Calculations on Co1 Ga1 Hf1 Os1 in F-43m (same cell size and shape as HfFeCoGa) with r2SCAN yield a mean distance to the nearest neighbour of 2.580 Å and a mean distance from the Os site to its 8 nearest neighbours of 2.580 Å.
With r2SCAN, we obtain for Co2 Fe6 Mn1 in C2/m a mean Bader charge (Mn) of 0.32 e, a mean Bader charge (Fe) of 0.04 e and a mean Bader charge (Co) of -0.28 e.
With r2SCAN, we obtain for As1 B1 Ba3 O3 in P6_3/mmc a rms displacement along one axis at 0 K (Ba) of 0.040 Å, a rms displacement along one axis at 0 K (B) of 0.055 Å, a rms displacement along one axis at 0 K (As) of 0.048 Å and a rms displacement along one axis at 0 K (O) of 0.063 Å.
Experiment gives InP (cubic, F-43m) a static permittivity of 12.4. With r2SCAN and r2SCAN+rVV10, we obtain for WZ indium monophosphide a static permittivity of 12.0.
Calculations on Ba2CrSe4 in Pnma with r2SCAN+rVV10 yield a site moments (Cr) of 1.96 μB.
Calculations on Mn4 Ti5 in C2/m with r2SCAN yield a computed band gap of 0.00 eV.
With r2SCAN, we obtain for recoil-free γ-ray resonance absorption by ruthenium-99 in O6 Pu1 Ru1 Sr2 in P2_1/c an isomer shift against Ru metal (Ru) of -0.29 mm/s, a quadrupole coupling (Ru) of 0.95 mm/s, a field gradient Vzz (Ru) of 12.3 ×10²¹ V/m² and a field gradient's asymmetry (Ru) of 0.26.
With r2SCAN with HSE06 band edges, we obtain for H vacancy in K3Ge(OH)S3·H2O in P-1 (site 2i at 0.36 0.08 0.38) a relaxation energy (electron capture at charge 0) of 0.87 eV, a mean phonon energy (electron capture at charge 0) of 43 meV, a lower bound on the Huang Rhys factor (electron capture at charge 0) of 20.2, a classical barrier to nonradiative capture (electron capture at charge 0) of 1.70 eV and an emission peak if radiative (electron capture at charge 0) of 2.44 eV.
With r2SCAN, we obtain for Al5 Be4 In4 Li1 N20 Si6 in Pc a volume of 10.2 Å³ per atom.
With r2SCAN, we obtain for ordered Cs0.75Na0.25Pb in Cmcm a hole mass (along a) of 0.19 m_e, a hole mass (along c) of 3.1 m_e and a hole mass (along b) of 12 m_e.
Calculations on Ag1 Cl4 Mn1 in C2/c with HSE06 yield a computed band gap of 1.29 eV.
With r2SCAN+rVV10, we obtain for LaNi2(110) [Fd-3m] on a Cu(110) [Fm-3m] substrate, fit 3 a work of separation of 3.56 J/m², a shortest distance across of 2.47 Å and a contact potential of -1.83 eV.
With r2SCAN, we obtain for Ba1 Co8 P4 in I4/m a states at the Fermi level per eV per atom of its element (Ba 5d) of 0.27, a states at the Fermi level per eV per atom of its element (Co 3d) of 0.81 and a states at the Fermi level per eV per atom of its element (P 3p) of 0.21.
Calculations on Ag2 Ca1 Ga3 in C2/m with r2SCAN yield a nearest neighbours (Ga–Ga) of 2.59 Å, a nearest neighbours (Ag–Ga) of 2.68 Å and a nearest neighbours (Ca–Ga) of 3.07 Å.
With r2SCAN, we obtain for Au2 Cd3 Y3 in P-62m a unscreened plasma energy of free electrons of 4.59 eV, a least unscreened plasma energy over polarisations of 4.16 eV, a lowest plasmon of 11.70 eV, a plasmonic quality −ε1/ε2 at 633 nm of 0.63, a sunlight absorbed by an opaque piece of 37 % and a daylight through a 10 nm film of 36 %.
With r2SCAN, we obtain for Hf1 O6 Pb1 Sr2 in P2_1/c a mean Bader basin volume (Sr) of 16.4 Å³, a mean Bader basin volume (Pb) of 13.3 Å³, a mean Bader basin volume (Hf) of 9.8 Å³ and a mean Bader basin volume (O) of 14.2 Å³.